Calculated properties

Task: estimate the RPBE result for a (0001)-oriented surface of Ni2Pd5 (P-3) (slab: large).
Answer: E_ads(H) from RPBE -0.24 eV, E_ads(S) from RPBE -0.84 eV and RPBE adsorption energy difference E_ads(H) − E_ads(S) 0.61 eV

Task: estimate the RPBE result for a (001)-oriented surface of Ba4Cu5Ag (P2_1/m).
Answer: E_ads(H) from RPBE -0.34 eV, E_ads(Cl) from RPBE -2.63 eV and RPBE adsorption energy difference E_ads(H) − E_ads(Cl) 2.29 eV